orthorhombic SrCaSi in Pnma (at 300 K) was studied in r²SCAN, where its lattice thermal conductivity along the a axis within a single 100 nm grain equals 1.6 W/(m·K), its lattice contribution to the thermal conductivity along b within one grain of size 100 nm equals 1.9 W/(m·K) and its lattice thermal conductivity along the c axis within a single 100 nm grain equals 1.8 W/(m·K).
Within r²SCAN, tetragonal Y$_2$Pd$_2$O$_5$ in P4$_2$/m (at 600 K) is found to have a lattice thermal conductivity along the a axis within a single 100 nm grain of 2.5 W/(m·K), a lattice contribution to the thermal conductivity along b within one grain of size 100 nm of 2.5 W/(m·K) and a lattice thermal conductivity along the c axis within a single 100 nm grain of 3.6 W/(m·K).
Within r²SCAN+rVV10, LaAlTe2 in Pm (at 600 K) is found to have a lattice thermal conductivity along the a axis within a single 100 nm grain of 2.0 W/(m·K), a lattice contribution to the thermal conductivity along b within one grain of size 100 nm of 2.0 W/(m·K) and a lattice thermal conductivity along the c axis within a single 100 nm grain of 1.7 W/(m·K).
Within r²SCAN, orthorhombic Sr$_3$BCNCl$_2$ in Pnma (at 300 K) is found to have a lattice thermal conductivity along the a axis within a single 100 nm grain of 0.76 W/(m·K), a lattice contribution to the thermal conductivity along b within one grain of size 100 nm of 2.6 W/(m·K) and a lattice thermal conductivity along the c axis within a single 100 nm grain of 1.0 W/(m·K).
Ca2V3O8 in P63 (at 300 K) was studied in r²SCAN+U, where its lattice thermal conductivity along the a axis within a single 100 nm grain equals 3.0 W/(m·K), its lattice contribution to the thermal conductivity along b within one grain of size 100 nm equals 3.0 W/(m·K) and its lattice thermal conductivity along the c axis within a single 100 nm grain equals 1.9 W/(m·K).
Within r²SCAN+rVV10, NaSnP in P63mc (at 300 K) is found to have a lattice thermal conductivity along the a axis within a single 100 nm grain of 3.7 W/(m·K), a lattice contribution to the thermal conductivity along b within one grain of size 100 nm of 3.7 W/(m·K) and a lattice thermal conductivity along the c axis within a single 100 nm grain of 1.1 W/(m·K).
Within r²SCAN, hexagonal La$_3$MgAlS$_7$ in P6$_3$ (at 300 K) is found to have a lattice thermal conductivity along the a axis within a single 100 nm grain of 1.1 W/(m·K), a lattice contribution to the thermal conductivity along b within one grain of size 100 nm of 1.1 W/(m·K) and a lattice thermal conductivity along the c axis within a single 100 nm grain of 2.0 W/(m·K).
Within r²SCAN, rhombohedral barium aluminum tantalate in R$\bar{3}$m (at 300 K) is found to have a lattice thermal conductivity along the a axis within a single 100 nm grain of 3.3 W/(m·K), a lattice contribution to the thermal conductivity along b within one grain of size 100 nm of 3.3 W/(m·K) and a lattice thermal conductivity along the c axis within a single 100 nm grain of 3.8 W/(m·K).
monoclinic LiSrBO$_3$ in P2$_1$/c (at 300 K) was studied in r²SCAN, where its lattice thermal conductivity along the a axis within a single 100 nm grain equals 1.9 W/(m·K), its lattice contribution to the thermal conductivity along b within one grain of size 100 nm equals 2.7 W/(m·K) and its lattice thermal conductivity along the c axis within a single 100 nm grain equals 2.1 W/(m·K).
Within r²SCAN, BiInTa2O8 in P-1 (at 600 K) is found to have a lattice thermal conductivity along the a axis within a single 100 nm grain of 1.5 W/(m·K), a lattice contribution to the thermal conductivity along b within one grain of size 100 nm of 1.4 W/(m·K) and a lattice thermal conductivity along the c axis within a single 100 nm grain of 1.5 W/(m·K).
orthorhombic NaGe$_2$N$_3$ in Cmc2$_1$ (at 600 K) was studied in r²SCAN, where its lattice thermal conductivity along the a axis within a single 100 nm grain equals 6.4 W/(m·K), its lattice contribution to the thermal conductivity along b within one grain of size 100 nm equals 8.0 W/(m·K) and its lattice thermal conductivity along the c axis within a single 100 nm grain equals 8.8 W/(m·K).
Within r²SCAN, Zr3O3N2 in Cm (at 300 K) is found to have a lattice thermal conductivity along the a axis within a single 100 nm grain of 5.6 W/(m·K), a lattice contribution to the thermal conductivity along b within one grain of size 100 nm of 8.1 W/(m·K) and a lattice thermal conductivity along the c axis within a single 100 nm grain of 7.8 W/(m·K).
Within r²SCAN, monoclinic K$_3$Tb(PO$_4$)$_2$ in P2$_1$/m (at 600 K) is found to have a lattice thermal conductivity along the a axis within a single 100 nm grain of 0.70 W/(m·K), a lattice contribution to the thermal conductivity along b within one grain of size 100 nm of 0.98 W/(m·K) and a lattice thermal conductivity along the c axis within a single 100 nm grain of 0.88 W/(m·K).
Ca3SnH2 in Cmcm (at 600 K) was studied in r²SCAN, where its lattice thermal conductivity along the a axis within a single 100 nm grain equals 1.0 W/(m·K), its lattice contribution to the thermal conductivity along b within one grain of size 100 nm equals 0.79 W/(m·K) and its lattice thermal conductivity along the c axis within a single 100 nm grain equals 1.4 W/(m·K).
Within r²SCAN+rVV10, orthorhombic SrCaZnAs$_2$ in Cmc2$_1$ (at 600 K) is found to have a lattice thermal conductivity along the a axis within a single 100 nm grain of 1.5 W/(m·K), a lattice contribution to the thermal conductivity along b within one grain of size 100 nm of 0.92 W/(m·K) and a lattice thermal conductivity along the c axis within a single 100 nm grain of 1.1 W/(m·K).
Within r²SCAN, monoclinic Y$_2$TeO$_6$ in P2$_1$/c (at 300 K) is found to have a lattice thermal conductivity along the a axis within a single 100 nm grain of 3.6 W/(m·K), a lattice contribution to the thermal conductivity along b within one grain of size 100 nm of 3.1 W/(m·K) and a lattice thermal conductivity along the c axis within a single 100 nm grain of 2.0 W/(m·K).
rhombohedral magnesium orthotellurate in R3 (at 600 K) was studied in r²SCAN, where its lattice thermal conductivity along the a axis within a single 100 nm grain equals 4.1 W/(m·K), its lattice contribution to the thermal conductivity along b within one grain of size 100 nm equals 4.1 W/(m·K) and its lattice thermal conductivity along the c axis within a single 100 nm grain equals 3.8 W/(m·K).
Within r²SCAN, monoclinic IrSiS in P2$_1$/c (at 600 K) is found to have a lattice thermal conductivity along the a axis within a single 100 nm grain of 6.0 W/(m·K), a lattice contribution to the thermal conductivity along b within one grain of size 100 nm of 8.3 W/(m·K) and a lattice thermal conductivity along the c axis within a single 100 nm grain of 7.0 W/(m·K).
CrVS4 in P-6m2 (at 600 K) was studied in r²SCAN+rVV10, where its lattice thermal conductivity along the a axis within a single 100 nm grain equals 21 W/(m·K), its lattice contribution to the thermal conductivity along b within one grain of size 100 nm equals 21 W/(m·K) and its lattice thermal conductivity along the c axis within a single 100 nm grain equals 0.85 W/(m·K).
Within r²SCAN+rVV10, Sr2MnGaTe5 in Cmc21 (300 K) (remark: metallic, and in good metals electrons carry most of the heat; the lattice part leaves out scattering by electrons, so may be too high) is found to have a lattice thermal conductivity along the a axis within a single 100 nm grain of 1.3 W/(m·K), a lattice contribution to the thermal conductivity along b within one grain of size 100 nm of 0.35 W/(m·K) and a lattice thermal conductivity along the c axis within a single 100 nm grain of 0.42 W/(m·K).
Within r²SCAN+U, orthorhombic BaDy$_2$MnO$_5$ in Pnma (at 600 K) is found to have a lattice thermal conductivity along the a axis within a single 100 nm grain of 1.6 W/(m·K), a lattice contribution to the thermal conductivity along b within one grain of size 100 nm of 1.9 W/(m·K) and a lattice thermal conductivity along the c axis within a single 100 nm grain of 1.4 W/(m·K).
Within r²SCAN, rhombohedral ordered Sr$_{0.5}$Ca$_{0.5}$F in R$\bar{3}$m (at 300 K) (remark: metallic, and in good metals electrons carry most of the heat; the lattice part leaves out scattering by electrons, so may be too high) is found to have a lattice thermal conductivity along the a axis within a single 100 nm grain of 3.1 W/(m·K), a lattice contribution to the thermal conductivity along b within one grain of size 100 nm of 3.1 W/(m·K) and a lattice thermal conductivity along the c axis within a single 100 nm grain of 2.9 W/(m·K).
Within r²SCAN+U, monoclinic Ca$_5$FeO$_6$ in C2/m (at 300 K) is found to have a lattice thermal conductivity along the a axis within a single 100 nm grain of 4.5 W/(m·K), a lattice contribution to the thermal conductivity along b within one grain of size 100 nm of 3.7 W/(m·K) and a lattice thermal conductivity along the c axis within a single 100 nm grain of 4.3 W/(m·K).
hexagonal KHg$_2$O$_2$I in P6$_2$22 (at 300 K) was studied in r²SCAN+rVV10, where its lattice thermal conductivity along the a axis within a single 100 nm grain equals 1.4 W/(m·K), its lattice contribution to the thermal conductivity along b within one grain of size 100 nm equals 1.4 W/(m·K) and its lattice thermal conductivity along the c axis within a single 100 nm grain equals 0.42 W/(m·K).